Formula & Method & Remark & Work of interfacial separation [J m⁻²] \\
\hline
rhombohedral As(0001)/orthorhombic Si$_2$N$_2$O(010) interface & r2SCAN+rVV10 & this method failed a lab check: work of separation & 0.60 \\